crystal & symmetry & method & result \\
\hline
Co$_2$Na$_3$SiO$_6$ & C2/m, no. 12 & r²SCAN & ρ$_{calc}$ 4.39 g cm⁻³; decomposition energy (negative if stable) 131 meV/atom; atomization energy per atom 4.74 eV per atom \\
NiZnNa$_2$O$_4$ & P2/c, no. 13 & r²SCAN & V/N 10 Å^3/atom \\
ZrPH & P6$_3$/mmc, no. 194 & PBE & total magnetic moment per atom 0.0 μ_B/atom \\
Lu6Be5F28 & I-4m2 & r²SCAN & heat of formation -4.0 eV per atom \\